Ti6BTe2 (P-62m) | DFT (r2SCAN) | interband ε2 (0.5 eV) 53 | interband ε2 (0.75 eV) 46 | interband ε2 (1 eV) 39 | interband ε2 (1.25 eV) 33 | interband ε2 (1.5 eV) 30 | interband ε2 (2 eV) 21
CsMgVO$_{4}$ (P2$_{1}$/m) | r2SCAN + spin-orbit coupling | r2SCAN gap with the coupling 3.98 eV
VAl$_{13}$ (C2/m) | DFT (r2SCAN) | unscreened plasma energy of free electrons 4.44 eV | least unscreened plasma energy over polarisations 3.57 eV | lowest plasmon 16.35 eV | plasmonic quality −ε1/ε2 at 633 nm 0.56 | sunlight absorbed by an opaque piece 23 % | daylight through a 10 nm film 8 %
CsTi3O(PO4)(P2O7)2 (Cm) | DFT (r2SCAN) | electron density of states mass 15 m_e | effective density of conduction states at 300 K 1.4e+21 per cm³ | distance to the next conduction band 0.00 eV | hole mass 5.2 m_e | hole density of states mass 7.0 m_e | effective density of valence states at 300 K 4.6e+20 per cm³
ordered Sn$_{0.5}$Ge$_{0.5}$S (R3m) | hybrid DFT (HSE06) | computed band gap 1.24 eV
NaC$_{2}$N$_{3}$ (P2$_{1}$/c) | DFT (r2SCAN) | computed band gap 3.93 eV
MnRu3 (P63/mmc) | DFT (r2SCAN) | density 11.03 g/cm³ | energy above competing phases 35 meV/atom | cohesive energy 5.56 eV/atom | states at Fermi level 0.71 per eV per atom
CaNbO$_{4}$ (P-1) | DFT (r2SCAN) | highest phonon frequency 968 cm-1 | mean phonon frequency 372 cm-1 | Debye temperature of the mean phonon frequency 714 K | widest phonon gap 91 cm-1 | zero point energy 69.2 meV/atom | isochoric specific heat at 298 K 0.572 J/(g K)
CsNa2Be6(BO3)5 (C2), at 300 K | DFT (r2SCAN) | median speed (heat carriers) 2.1 km/s
monoclinic HfO2 (P21/c), Mg on Hf's site next to Mg on Hf's site | hybrid DFT (HSE06) | metastable transition level above valence band (-2/-3) 2.15 eV | metastable transition level below conduction band (-2/-3) 3.53 eV
MnZn$_{3}$ (P6$_{3}$/mmc) | DFT (r2SCAN) | magnetisation 0.74 T | spin polarisation at Fermi level -31 %
MgGa$_{2}$TeO$_{6}$ (C2/c), at 600 kelvin | DFT (r2SCAN) | lattice thermal conductivity within one 100 nm grain (a) 2.8 W/(m K) | lattice thermal conductivity within one 100 nm grain (b) 2.3 W/(m K) | lattice thermal conductivity within one 100 nm grain (c) 3.8 W/(m K)
RbRe3Cl10 (C2/m) | r2SCAN+rVV10 | nearest neighbours (Re–Cl) 2.27 Å | nearest neighbours (Rb–Cl) 3.20 Å
TaNb$_{2}$WTe$_{8}$ (Imm2) | r2SCAN+rVV10 | electrons per atom (filled shells, Te 5s) 1.8 | band centre from the Fermi level (filled shells, Te 5s) -11.28 eV | electrons per atom (filled shells, Te 5p) 4.2 | band centre from the Fermi level (filled shells, Te 5p) -2.95 eV
Rh2O3(II)-type Al$_{2}$O$_{3}$, substitutional N on the O site (N$_{O}$), Wyckoff position 8d at (0.15, 0.39, 0.4) | hybrid DFT (HSE06) (remark: further charges may be stable) | transition level above valence band (+3/+1) 1.04 eV | transition level below conduction band (+3/+1) 6.45 eV | transition level above valence band (+1/0) 1.76 eV | transition level below conduction band (+1/0) 5.73 eV | transition level above valence band (0/-1) 2.76 eV | transition level below conduction band (0/-1) 4.73 eV
NbMoIr$_{2}$ (P4/mmm) | DFT (r2SCAN) | plasma frequency 7.66 eV | rms Fermi velocity 6.89 ×10⁵ m/s | resistivity times mean free path 6.26 ×10⁻¹⁶ Ω m² | lowest plasma frequency 7.42 eV | highest plasma frequency 7.78 eV | resistivity times mean free path along best axis 5.92 ×10⁻¹⁶ Ω m²
topaz-OH (Al$_{2}$SiO$_{4}$(OH)$_{2}$) (Pnma) | revTPSS | energy of formation -2.40 eV/atom
CsLaHgTe$_{3}$ (Cmcm) | r2SCAN+rVV10 shifted to the HSE06 gap | computed onset above band gap 0.16 eV | onset of direct absorption at 10 per μm 2.78 eV | direct absorption at 589 nm 2.6 per μm | efficiency of an ideal solar cell 0.5 μm thick by direct absorption 22.4 %
glassy Te-Ge (12 at.% Ge, balance Te) | r2SCAN+rVV10 (remark: a learned potential made the glass; this method failed its lab check; its conductivities tend to be low) | Allen-Feldman thermal conductivity at 300 K 0.136 W/(m K) | thermal diffusivity at 300 K 0.120 mm²/s
KAgMo$_{3}$O$_{10}$ (Pnma) | r2SCAN+U | energy of formation -1.81 eV/atom
La$_{3}$AsS$_{3}$ (R3c) | hybrid DFT (HSE06) | computed least direct gap 1.45 eV | computed band gap with spin-orbit coupling 1.40 eV
ordered BiSbTe$_{1.5}$Se$_{1.5}$ (R3m), holes | HSE06 + spin-orbit coupling | Seebeck coefficient at 900 K (doping 1e+20 per cm³) 185 μV/K | Seebeck coefficient at 900 K (doping 1e+21 per cm³) 99 μV/K
LaPdIn2 (Cmcm) | DFT (r2SCAN) | colour CIELAB (L*) 80 | colour CIELAB (a*) -1 | colour CIELAB (b*) 3 | colour CIELAB (C*) 3
Ag$_{2}$GeP$_{2}$ (I-42d) | r2SCAN + spin-orbit coupling (remark: The undoped crystal's own electrons and holes change the coefficient by 10 μV/K or more up to 10¹⁹ per cm³ at 300 K, up to 10¹⁹ at 600 K and up to 10²⁰ at 900 K, and the second set's often at heavier doping and lower temperature too. Those values, of which some even have their sign reversed, hang on the overlap, and on giving electrons and holes the same relaxation time. r2SCAN can close a real gap. HSE06 gives these bands a gap of 0.19 eV) | undoped Seebeck coefficient (a, 300 K) -84 μV/K | undoped Seebeck coefficient (a, 600 K) -86 μV/K | undoped Seebeck coefficient (a, 900 K) -83 μV/K | undoped Seebeck coefficient (c, 300 K) 114 μV/K | undoped Seebeck coefficient (c, 600 K) 120 μV/K | undoped Seebeck coefficient (c, 900 K) 114 μV/K